PbFCl-type LaSF(001) deposited on tetragonal SrO2(001) by r2SCAN+rVV10 → work of separation 0.36 J/m², shortest distance across 2.91 Å, interface dipole 0.38 eV
film of CuZn(110) on polar orthorhombic hafnia-type ZrO2(210) by r2SCAN+rVV10 (remark: this method failed a lab check: a work of adhesion's change between two substrates) → work of separation 1.08 J/m², work of adhesion (at most twice the metal's surface energy) 1.08 J/m², contact angle 109 degrees
cubic NaCl(100) deposited on cubic K2Pt(110), coincidence cell 3 by r2SCAN+rVV10 → work of separation 0.295 J/m², shortest distance across 2.96 Å, interface dipole 0.384 eV
δ-Ni2Si(001) deposited on trigonal GaAsO4(01-12) by r2SCAN+rVV10 (remark: this method failed a lab check: work of separation) → work of separation 1.26 J/m²
rhombohedral Sb2Te3(0001) deposited on monoclinic AlGa3N4(010) [wurtzite (11-20)] by r2SCAN+rVV10 → work of separation 0.48 J/m², shortest distance across 2.87 Å, interface dipole -0.61 eV
cubic AlAs(110) deposited on tetragonal ZnF2(100) by r2SCAN+rVV10 → work of separation 1.48 J/m², shortest distance across 1.76 Å, interface dipole 0.09 eV
P3121 GaAsO4(0001) on P-3m1 Pr2O3(0001) by r2SCAN+rVV10 → work of separation 1.75 J/m², shortest distance across 1.81 Å, interface dipole 1.46 eV
hexagonal Ta4AlC3(0001) deposited on rhombohedral Al2O3(0001), coincidence cell 2 by r2SCAN+rVV10 (remark: this method failed a lab check: work of separation) → work of separation 1.41 J/m²
L12 NbRh3(110) deposited on B2 TiTc(110) by r2SCAN+rVV10 → work of separation 4.74 J/m², shortest distance across 2.38 Å, contact potential -0.29 eV
cubic TiC(100) deposited on triclinic In4Sn3O12(01-1) by r2SCAN+rVV10 (remark: this method failed a lab check: work of separation) → work of separation 1.54 J/m²
monoclinic Hf2Te(001) deposited on cubic CoSi2(111) by r2SCAN+rVV10 → work of separation 1.62 J/m², shortest distance across 2.62 Å, contact potential -1.79 eV
film of Sb(0001) on V-terminated V2AlC(0001) by r2SCAN+rVV10 → work of separation 2.02 J/m², work of adhesion (at most twice the metal's surface energy) 0.60 J/m², contact angle 0 degrees, spacing 2.30 Å